DFT results

Formula  Symmetry  Theory  Result
Y3Ni3Ga8 intermetallic  Immm  r2SCAN  volume of the unit cell 473.8 Å³; number of formula units Z 2
NiCuSb2  P-3m1  PET-OMAD-S (machine-learned potential)  unit cell volume 71.59 Å³; number of formula units Z 1
HoSeBr  Pmmn  HSE06+D3  cell volume V 173.2 Å³; number of formula units Z 2
In4PAsBi2  Amm2  PBEsol  unit cell volume (16 atoms) 512.1 Å³
Heusler Fe2TiAl  -  r2SCAN  conventional cell volume 194.2 Å³; number of formula units Z 4
magnesium cadmium sulfide Mg5CdS6  C2/m  PET-OMAD-S (machine-learned potential)  volume of the unit cell (Z = 2) 427.7 Å³
nickel tantalum sulfide NiTa3S6  Cm  r²SCANh  unit cell volume (20 atoms) 352.8 Å³; volume per atom 17.64 Å³
ordered WPtS1.5Se2.5  Pm  rev-vdW-DF2  conventional cell volume (12 atoms) 243.3 Å³; volume per atom 20.27 Å³